Simulation summary

r²SCAN+U run on NaCrF4 [P21/c] finished: averaged Na self-IFC = 57 N/m, averaged Cr self-IFC = 456 N/m, averaged F self-IFC = 139 N/m
r²SCAN+rVV10 run on tetragonal MnGaAlSe4 [I-4] finished: averaged Mn self-IFC = 103 N/m, averaged Ga self-IFC = 158 N/m, averaged Al self-IFC = 173 N/m, averaged Se self-IFC = 132 N/m